First-principles data

Ta2Sc [Fd-3m, #227] | DFT-LDA | cell volume 465.3 Å³ | number of atoms in the cell 24
Fe3Ge [Pm-3m, #221] | MACE-MPA-0 (machine-learned potential) | cell volume V 48.81 Å³ | number of atoms in the cell 4